Calculated properties

With r2SCAN+rVV10, we obtain for amorphous Si0.59Al0.3Zr0.11O1.04N0.54 (remark: a learned potential made the glass) a mean Born charge (Al) of 2.81 e, a mean Born charge (N) of -2.28 e, a mean Born charge (O) of -1.93 e, a mean Born charge (Si) of 3.25 e and a mean Born charge (Zr) of 4.48 e.
Calculations on amorphous La2O3-ZrO2-Ta2O5 (molar ratio 37.9:57.1:5) with r2SCAN+rVV10 (remark: a learned potential made the glass) yield a mean Born charge (La) of 4.19 e, a mean Born charge (O) of -2.62 e, a mean Born charge (Ta) of 6.05 e and a mean Born charge (Zr) of 4.96 e.
Calculations on amorphous Al2O3-SiO2-TiO2 (molar ratio 42.9:31.4:25.7) with r2SCAN+rVV10 (remark: a learned potential made the glass) yield a mean Born charge (Al) of 2.89 e, a mean Born charge (O) of -1.88 e, a mean Born charge (Si) of 3.32 e and a mean Born charge (Ti) of 4.20 e.
With r2SCAN+rVV10, we obtain for amorphous Si0.57Al0.24Zr0.1B0.09O1.43N0.27 (remark: a learned potential made the glass) a mean Born charge (Al) of 2.74 e, a mean Born charge (B) of 1.96 e, a mean Born charge (N) of -2.11 e, a mean Born charge (O) of -1.79 e, a mean Born charge (Si) of 3.28 e and a mean Born charge (Zr) of 4.17 e.